wurtzite gallium nitride in #186, Va_Ga center | hybrid DFT (HSE06) (remark: another spin is within 0.1 eV) | net spin moment (charge +1): 0 μB | net spin moment (charge 0): 3 μB
monoclinic hafnium oxide, La_Hf-Ca_Hf associate | hybrid DFT (HSE06) | net spin moment (charge -3): 0 μB
α-alumina in #167, Va_O-Si_Al associate | hybrid DFT (HSE06) (remark: Si_Al–v_O(-3) can rearrange into a lower defect; Si_Al–v_O can rearrange into a lower defect) | net spin moment (charge -3): 0 μB